Simulation summary

Q: What does HSE give for orthorhombic scandium(III) telluride (Immm)?
A: The theoretical minimum direct energy gap is 1.31 eV and the ρ is 5.14 g/cm3.
When Sc2Te3 (Sc2Te3 type, rhombohedral, R-3m) is measured, the density is 5.26 g/cm³ (298 K).